{"formula": "Ba2CaGa2N4", "sg": "Pnna, #52", "xc": "r2SCAN+rVV10", "density [g/cm³]": 5.64, "energy above competing phases [meV/atom]": 61, "cohesive energy [eV/atom]": 4.34}
{"formula": "Ag3InTiSe4", "sg": "P-43m, #215", "xc": "r2SCAN+rVV10", "remark": "elastically unstable", "density [g/cm³]": 5.35}
{"formula": "amorphous boron zirconium silicon oxynitride (B0.66Zr0.22Si0.12O1.278N0.262)", "xc": "r2SCAN+rVV10", "remark": "a learned potential made the glass", "density [g/cm³]": 2.972, "Young's modulus [GPa]": 73.183, "mean coordination of the cations": 3.826, "mean bond length [Å]": 1.691, "formation energy [eV/atom]": -2.498}
{"formula": "amorphous Si0.75Sc0.25Ox", "xc": "a learned potential", "density [g/cm³]": 2.472, "number density [atoms/nm³]": 68.698, "mean coordination of the cations": 4.340}
{"formula": "Cs2Rb2Au2HCl", "sg": "P2/m, #10", "xc": "hybrid DFT (HSE06)", "density [g/cm³]": 4.297, "mean distance to the nearest neighbour [Å]": 3.381, "lattice constant a [Å]": 8.525, "lattice constant b [Å]": 4.820, "lattice constant c [Å]": 8.672, "β of the conventional cell [°]": 109.9}
{"formula": "HfSiO4", "sg": "F-43m", "xc": "hybrid DFT (HSE06)", "density [g/cm³]": 3.289, "mean distance to the nearest neighbour [Å]": 1.669, "lattice constant a [Å]": 8.175, "mean distance from the Hf site to its 4 nearest neighbours [Å]": 1.922, "observed": "HfSiO4 (hafnon, I41/amd): density 6.97 g/cm³ (calculated from X-ray cell, synthetic)"}
{"formula": "amorphous Al61La28Zr11 oxide", "xc": "r2SCAN+rVV10", "remark": "a learned potential made the glass", "density [g/cm³]": 4.478, "Young's modulus [GPa]": 108.837, "mean coordination of the cations": 5.368, "mean bond length [Å]": 2.102, "formation energy [eV/atom]": -3.449}
{"formula": "Be3WN4", "sg": "Pmn21, #31", "xc": "DFT (r2SCAN)", "density [g/cm³]": 6.23, "energy above competing phases [meV/atom]": -10, "cohesive energy [eV/atom]": 5.79}
{"formula": "Sc2FeTl4Sn2", "sg": "I4/mmm, #139", "xc": "DFT (PBEsol)", "density [g/cm³]": 9.610, "mean distance to the nearest neighbour [Å]": 2.779, "lattice constant a [Å]": 4.457, "lattice constant c [Å]": 20.89, "mean distance from the Tl site to its 3 nearest neighbours [Å]": 2.820}
{"formula": "LiV2SbOF14", "sg": "Cc, #9", "xc": "r2SCAN+U+rVV10", "density [g/cm³]": 3.62, "energy above competing phases [meV/atom]": 42}
{"formula": "amorphous Te0.56Ge0.37Se0.07", "xc": "r2SCAN+rVV10", "remark": "a learned potential made the glass", "density [g/cm³]": 5.331, "Young's modulus [GPa]": 24.013, "mean coordination": 2.753, "mean bond length [Å]": 2.649, "formation energy [eV/atom]": 0.027}
{"formula": "amorphous Zr0.53La0.26Ti0.12Si0.09Ox", "xc": "r2SCAN+rVV10", "remark": "a learned potential made the glass", "density [g/cm³]": 5.32}
{"formula": "molybdenum pentoxide (Mo2O5)", "sg": "Pnna, #52", "xc": "r2SCAN+U", "density [g/cm³]": 3.30}
{"formula": "amorphous Fe82P13Zr5", "xc": "DFT (r2SCAN)", "remark": "a learned potential made the glass", "density [g/cm³]": 7.21}
{"formula": "amorphous Zr0.51Hf0.29Lu0.12Ti0.08Ox", "xc": "r2SCAN+rVV10", "remark": "a learned potential made the glass", "density [g/cm³]": 6.98}
{"formula": "amorphous silicon yttrium aluminum oxynitride (Si0.7Y0.24Al0.06O0.74N0.74)", "xc": "r2SCAN+rVV10", "remark": "a learned potential made the glass", "density [g/cm³]": 3.47}
{"formula": "Cs2Cd3S4", "sg": "Ibam", "xc": "DFT (r2SCAN)", "density [g/cm³]": 4.52, "energy above competing phases [meV/atom]": -37, "cohesive energy [eV/atom]": 2.89}
{"formula": "NiAl2O3(O2)", "sg": "C2/c, #15", "xc": "r2SCAN+U", "density [g/cm³]": 4.53, "energy above competing phases [meV/atom]": 45}
{"formula": "Hf2MoSe3Te3", "sg": "P3m1, #156", "xc": "r2SCAN+rVV10", "density [g/cm³]": 7.596, "mean distance to the nearest neighbour [Å]": 2.717, "lattice constant a [Å]": 3.725, "lattice constant c [Å]": 19.52, "mean distance from the Mo site to its 6 nearest neighbours [Å]": 2.684}
{"formula": "La2SbO", "sg": "P4/nmm, #129", "xc": "r2SCAN+rVV10", "density [g/cm³]": 6.72, "energy above competing phases [meV/atom]": 7, "cohesive energy [eV/atom]": 5.89, "states at Fermi level [per eV per atom]": 0.53}
{"formula": "TcSn16Ge8Si7", "sg": "P-4, #81", "xc": "DFT (r2SCAN)", "density [g/cm³]": 5.13, "energy above competing phases [meV/atom]": 224, "cohesive energy [eV/atom]": 3.64}
{"formula": "La3Ge2", "sg": "P4/mbm, #127", "xc": "DFT (r2SCAN)", "density [g/cm³]": 6.44}
{"formula": "Zr3Mn4Ge4", "sg": "Immm, #71", "xc": "DFT (r2SCAN)", "density [g/cm³]": 7.08, "energy above competing phases [meV/atom]": 42, "cohesive energy [eV/atom]": 4.70, "states at Fermi level [per eV per atom]": 0.45}
{"formula": "Ru3Au5", "sg": "Pmn21, #31", "xc": "DFT (r2SCAN)", "density [g/cm³]": 16.45, "energy above competing phases [meV/atom]": 51, "cohesive energy [eV/atom]": 4.45, "states at Fermi level [per eV per atom]": 0.48}